DFT results

Formula	Symmetry	Functional	Result
cubic Mg3Al	No. 221	r2SCAN	electric field gradient V_zz at Mg -0.01 ×10²¹ V/m²; electric field gradient V_zz at Al 0.00 ×10²¹ V/m²
monoclinic MgFeAs2O7	No. 14	r2SCAN+U	electric field gradient V_zz at Mg -0.70 ×10²¹ V/m²; Mg-site field-gradient asymmetry parameter 0.76; unsigned quadrupole coupling constant (QCC) of Mg 3.39 MHz; frequency of the uppermost Mg NQR line 0.934 MHz; electric field gradient V_zz at Fe 16.4 ×10²¹ V/m²; Fe-site field-gradient asymmetry parameter 0.57
monoclinic CoNi6Zn3	No. 11	r2SCAN	electric field gradient V_zz at Co 1.11 ×10²¹ V/m²; Co-site field-gradient asymmetry parameter 0.79; unsigned quadrupole coupling constant (QCC) of Co 11.3 MHz; frequency of the uppermost Co NQR line 2.25 MHz
CaSbAsO6	P-31c	r2SCAN	electric field gradient V_zz at Ca -1.56 ×10²¹ V/m²; Ca-site field-gradient asymmetry parameter 0.00; unsigned quadrupole coupling constant (QCC) of Ca 1.54 MHz; frequency of the uppermost Ca NQR line 0.329 MHz; electric field gradient V_zz at Sb 5.86 ×10²¹ V/m²; Sb-site field-gradient asymmetry parameter 0.00
chalcopyrite zinc silicon phosphide	-	r2SCAN	electric field gradient V_zz at P -5.37 ×10²¹ V/m²; P-site field-gradient asymmetry parameter 0.89
Mn2Ni3P	R-3m	r2SCAN	electric field gradient V_zz at Mn -4.40 ×10²¹ V/m²; Mn-site field-gradient asymmetry parameter 0.00; unsigned quadrupole coupling constant (QCC) of Mn 35.1 MHz; frequency of the uppermost Mn NQR line 10.5 MHz; electric field gradient V_zz at Ni 4.57 ×10²¹ V/m²; Ni-site field-gradient asymmetry parameter 0.98
Zr2TaAu	Pmmm	r2SCAN	electric field gradient V_zz at Zr 1.60 ×10²¹ V/m²; Zr-site field-gradient asymmetry parameter 0.75; unsigned quadrupole coupling constant (QCC) of Zr 6.81 MHz; frequency of the uppermost Zr NQR line 1.88 MHz; electric field gradient V_zz at Ta 25.7 ×10²¹ V/m²; Ta-site field-gradient asymmetry parameter 0.58
orthorhombic CrFe5	No. 65	r2SCAN	electric field gradient V_zz at Cr 1.28 ×10²¹ V/m²; Cr-site field-gradient asymmetry parameter 0.61; unsigned quadrupole coupling constant (QCC) of Cr 4.63 MHz; frequency of the uppermost Cr NQR line 2.45 MHz
monoclinic AgSn3Cl7	No. 4	r2SCAN+rVV10	electric field gradient V_zz at Ag -7.04 ×10²¹ V/m²; Ag-site field-gradient asymmetry parameter 0.50
orthorhombic Na2LiI3	No. 71	r2SCAN+rVV10	electric field gradient V_zz at Na 0.052 ×10²¹ V/m²; Na-site field-gradient asymmetry parameter 0.19; unsigned quadrupole coupling constant (QCC) of Na 0.132 MHz; frequency of the uppermost Na NQR line 0.066 MHz; electric field gradient V_zz at Li 0.018 ×10²¹ V/m²; Li-site field-gradient asymmetry parameter 0.61
trigonal TlScGeBr6	No. 149	r2SCAN+rVV10	electric field gradient V_zz at Tl -1.64 ×10²¹ V/m²; Tl-site field-gradient asymmetry parameter 0.00; electric field gradient V_zz at Sc -0.27 ×10²¹ V/m²; Sc-site field-gradient asymmetry parameter 0.00; unsigned quadrupole coupling constant (QCC) of Sc 1.44 MHz; frequency of the uppermost Sc NQR line 0.309 MHz
trigonal Ti2Rh4Zn3	No. 164	r2SCAN	electric field gradient V_zz at Ti 1.85 ×10²¹ V/m²; Ti-site field-gradient asymmetry parameter 0.00; unsigned quadrupole coupling constant (QCC) of Ti 11.1 MHz; frequency of the uppermost Ti NQR line 2.37 MHz